When Bi1 In1 Ni2 O6 [R3, #146] is calculated with r2SCAN, the volume of the unit cell (hexagonal axes) is 343.8 Å³ and the number of atoms in the cell is 30.
When Ca2 Mo1 O5 [C2, #5] is calculated with HSE06, the volume of the unit cell is 242.7 Å³, the number of formula units Z is 2 and the volume per atom is 15.17 Å³.